[r2SCAN] LaNiRhGaSn (P4/nmm): Ni quadrupolar coupling magnitude = 6.54 MHz, highest NQR transition frequency for Ni = 3.27 MHz, V_zz at the Ga nucleus = -1.25 ×10²¹ V/m², gallium electric field gradient (EFG) asymmetry parameter = 0.00, Ga quadrupolar coupling magnitude = 5.19 MHz, highest NQR transition frequency for Ga = 2.59 MHz
[phonons at Γ and the response to a field (r2SCAN+rVV10)] PbSnGe2Te4 (R3m, #160), temperature: 900, bands: hse06, carriers: electrons, doping: 19: static permittivity entered in the AMSET transport calculation = 194.6, effective polar phonon frequency in energy units = 17 meV
[HSE06] Sn5Se7 (C2/m, #12): computed E_g^SOC = 0.00 eV
[r2SCAN] Rh3B (Cmcm, #63): V_zz at the B nucleus = -0.33 ×10²¹ V/m², boron electric field gradient (EFG) asymmetry parameter = 0.54, B quadrupolar coupling magnitude = 0.329 MHz, highest NQR transition frequency for B = 0.172 MHz